First-principles data

Ta$_3$SIBr$_6$ (space group P3m1, No. 156) | r2SCAN+rVV10 | VB1–VB2 splitting 0.00 eV